DFT results

An In_Zn center (site 3 of 3) in calcium zinc gallium silicide (Ca₂Zn₄Ga₃Si) in P-4m2 (1/12 substitution) was studied in hybrid DFT (HSE06), where its N(E) within ~0.4 eV of EF equals 0.270 states/eV per atom.

A neutral Y-on-Sn antisite (8-fold site) in La2Y4Sn3O2 in I4/mmm (33-atom cell) was studied in DFT (r2SCAN) (remark: doubtful: the average over energy may be far from the value at the Fermi level itself, and can even change the other way), where its N(E) within ~0.4 eV of EF equals 0.735 states/eV per atom.

A Zr_Hf center in C14 HfMn₂ in P6₃/mmc (1/12 substitution) was studied in DFT (r2SCAN) (remark: doubtful), where its N(E) within ~0.4 eV of EF equals 0.846 states/eV per atom, its electron spin polarization in an energy window around EF equals -4.20 %, its total spin moment ms of the cell equals 30.04 μ_B and its maximum site-projected spin moment equals 3.372 μ_B.

Within BEEF-vdW, a Ti_W center (site 1 of 2) in tungsten molybdenum carbide (W₄MoC₅) in P-6m2 (1/16 substitution) is found to have a N(E) within ~0.4 eV of EF of 0.256 states/eV per atom.

Within r2SCAN+rVV10, PtPd14Cu in Amm2 is found to have a N(E) within ~0.4 eV of EF of 1.562 states/eV per atom.

hafnium cobalt silicide (HfCoSi) in Pnma was studied in TPSS, where its N(E) within ~0.4 eV of EF equals 0.674 states/eV per atom.

A Re_Mo center in niobium molybdenum germanide (NbMoGe₄) in C2/m (1/6 substitution) was studied in DFT (r2SCAN), where its N(E) within ~0.4 eV of EF equals 0.303 states/eV per atom.

Within hybrid DFT (HSE06), a neutral V_Ag center in SrAgAl₆ intermetallic in P4/mmm (simulation box of 32 atoms) is found to have a N(E) within ~0.4 eV of EF of 0.253 states/eV per atom.

Within DFT-PBEsol, Nb₉NiPt₁₇ intermetallic in Imm2 is found to have a N(E) within ~0.4 eV of EF of 0.565 states/eV per atom.

Within TPSS, a neutral O interstitial in γ-VH2 in Fm-3m (24-atom cell) is found to have a N(E) within ~0.4 eV of EF of 0.498 states/eV per atom, an electron spin polarization in an energy window around EF of 3.56 %, a total spin moment ms of the cell of 3.684 μ_B and a maximum site-projected spin moment of 0.791 μ_B.

Nb₄V₂CN₅ in P3m1 was studied in SOGGA, where its N(E) within ~0.4 eV of EF equals 0.364 states/eV per atom.

Within DFT (r2SCAN), Ti6NbAl5 in P2/m (+1.5% shear strain between [100] and [010]) is found to have a N(E) within ~0.4 eV of EF of 0.771 states/eV per atom, a strain energy per atom of 1.080 meV atom⁻¹ and a τ_shear of 1.411 GPa.

Within DFT-PBEsol, a neutral V_Ta center in zirconium tantalum antimonide (Zr₅TaSb₂) in C2/c (simulation box of 32 atoms) is found to have a N(E) within ~0.4 eV of EF of 0.924 states/eV per atom.

A Ni_Ir center in calcium manganese iridium germanide (CaMnIrGe₂) in I-4m2 (20% Ni-doped) was studied in DFT (r2SCAN), where its N(E) within ~0.4 eV of EF equals 0.399 states/eV per atom, its electron spin polarization in an energy window around EF equals 14.52 %, its total spin moment ms of the cell equals 15.64 μ_B and its maximum site-projected spin moment equals 3.483 μ_B.

L12 TaRh₃ in Pm-3m was studied in hybrid DFT (HSE06), where its N(E) within ~0.4 eV of EF equals 0.388 states/eV per atom.

Within DFT (r2SCAN), Sn₇Ge₄Si in P3m1 is found to have a N(E) within ~0.4 eV of EF of 0.094 states/eV per atom.

Within DFT (r2SCAN), barium lanthanum hafnium oxide (Ba₂LaHfO₆) in C2/m is found to have a N(E) within ~0.4 eV of EF of 0.897 states/eV per atom.

A neutral V_S center (site 3 of 3) in NbW₂S₃Se₃ in P3m1 (simulation box of 36 atoms) was studied in MS-B86bl (remark: doubtful: the cells may differ in a second way, such as a distortion that only some of them made, so their differences needn't come from the stated change), where its N(E) within ~0.4 eV of EF equals 0.284 states/eV per atom.

Within AM05, a neutral Oᵢ center in vanadium germanide (VGe₂) in I4/mmm (simulation box of 27 atoms) is found to have a N(E) within ~0.4 eV of EF of 0.483 states/eV per atom.

A neutral Ge-on-Rh antisite in Y3RhGe3 in P-1 (28-atom cell) was studied in HSE03, where its N(E) within ~0.4 eV of EF equals 0.451 states/eV per atom.

Within DFT-PBEsol, a neutral V_Sc center in LaScNi₂Ga₂ intermetallic in P-3m1 (simulation box of 24 atoms) is found to have a N(E) within ~0.4 eV of EF of 0.779 states/eV per atom.

A neutral Si_Ni center (site 2 of 5) in cobalt nickel silicide (CoNi₅Si₆) in Pmm2 (simulation box of 48 atoms) was studied in DFT (r2SCAN), where its N(E) within ~0.4 eV of EF equals 0.305 states/eV per atom.

In₂AsP in P4/mmm (1/1 SL) was studied in LDA+SOC, where its N(E) within ~0.4 eV of EF equals 0.522 states/eV per atom.

Within DFT-PBEsol, iron palladium antimonide (FePdSb) in P4/nmm (udud magnetic order) is found to have a N(E) within ~0.4 eV of EF of 1.080 states/eV per atom, a maximum site-projected spin moment of 2.303 μ_B and a total energy with respect to the ferromagnetically initialised state of 200.8 meV per Fe atom.